Computed values

Ca(H2SO4)2(HSO4)2 (P-1) | r2SCAN+rVV10 | ΔE_hull 4 meV atom⁻¹ | E_coh per atom 4.25 eV per atom | mass density 2.26 g cm⁻³
AcMn₃Cr₄O₁₂ (#204) | r2SCAN+U | ΔE_hull 0.0 meV atom⁻¹ | mass density 6.37 g cm⁻³ | ΔEf with SOC -2.463 eV per atom